First-principles data

Formula & Symmetry & Case & Functional & Result \\
\hline
magnesium mercury sulfide (MgHg$_{2}$S$_{3}$) & P-3m1 & at the lattice parameters of MgHg$_{2}$Se$_{3}$ & r²SCAN & mean distance to the nearest neighbour 2.810 Å; mean distance from the S site to its 6 nearest neighbours 2.839 Å \\
tin telluride (Sn$_{2}$Te$_{5}$) & C2/m & - & r2SCAN+rVV10, harmonic & lowest optical phonon at Γ (negative if imaginary) by r2SCAN 24 cm⁻¹; highest phonon at Γ without the LO shift by r2SCAN 173 cm⁻¹; lowest phonon among the waves that double the cell (negative if imaginary) by r2SCAN 16 cm⁻¹; most imaginary phonon (negative, or 0 if there is none) by r2SCAN 0 cm⁻¹; top of the phonon spectrum by r2SCAN 179 cm⁻¹; mean phonon frequency by r2SCAN 89 cm⁻¹ \\
Sr-Au compound Sr$_{2}$Au & Pnnm & - & r²SCAN & bulk modulus 23 GPa \\
2H-MoSeS & P63mc & at 600 K & r2SCAN+rVV10 & lattice thermal conductivity 23 W/(m K); isotopically pure lattice thermal conductivity 24 W/(m K); lattice thermal conductivity in 100 nm grains 13 W/(m K); lattice thermal diffusivity 11 mm²/s; isochoric heat capacity 2.08 MJ/(m³ K); heat capacity weighted anharmonic linewidth percent of frequency 0.54 \\